Simulation summary

Task: estimate the r2SCAN result for La2PdPtGe5As (space group P4mm).
Answer: theoretical density 8.27 g/cc, signed distance to the hull of all other phases (positive above) 106 meV per atom, atomisation energy per atom 4.75 eV atom⁻¹ and DOS at the Fermi level 0.21 per eV per atom

Task: estimate the r2SCAN result for trigonal Yb2CCl2 (space group P-3m1).
Answer: theoretical density 6.59 g/cc, signed distance to the hull of all other phases (positive above) 234 meV per atom, atomisation energy per atom 4.35 eV atom⁻¹ and DOS at the Fermi level 0.92 per eV per atom

Q: What does HSE06 give for rock salt burnt lime (space group Fm-3m)?
A: The total magnetic moment per atom is 0.00 μ_B/atom.

Q: What does PBEsol give for ScAl2N3 (space group P3m1) (+1% uniaxial strain along [0001])?
A: The G_H is 58.98 GPa, the aggregate Young's modulus Y (VRH) is 158.8 GPa, the C11 is 307.1 GPa, the C12 is 113.6 GPa and the C13 is 84.66 GPa.

Q: What does r2SCAN give for GaP, doped with 10^19.6 cm⁻³ Be, grown at 1000 °C with anion share 0.3?
A: The log10 p (cm^-3) is 19.60, the log₁₀(compensating charge density/cm⁻³) is 15.54 and the thermodynamic supersaturation is -0.314 eV.

Q: What does PBE give for rhombohedral cesium hexafluorobromate(V) (space group R-3m)?
A: The total magnetic moment per atom is 0.00 μ_B/atom.

Q: What does Boltzmann equation in PET-MAD, on a structure that the potential relaxed and DFT didn't give for monoclinic niobium oxydibromide (space group C2) (temperature: 300)?
A: The mean LTC at room temperature (phonon Boltzmann equation, machine-learned force field) is 8.62 W m-1 K-1, the directionally averaged lattice thermal conductivity κ_L of the isotopically pure crystal at room temperature from the phonon BTE with an ML potential is 8.68 W m-1 K-1, the average phonon linewidth-to-frequency ratio at room temperature from the Boltzmann transport equation with a machine-learned interatomic potential is 1.8 %, the coherence (tunnelling) conductivity normalised to total κ_L at room temperature (BTE, MLIP force constants) is 2 %, the four-phonon scattering rate normalized to the total rate for heat-carrying phonons at room temperature (BTE with MLP force constants) is 13 % and the phonon mean free path at which the normalized cumulative κ_L reaches 0.5 (BTE with an MLFF, T = 300 K) is 38.5 nm.

Task: estimate the HSE06 result for monoclinic LiHgSbS3 (space group Cc).
Answer: calculated minimum direct band gap 2.45 eV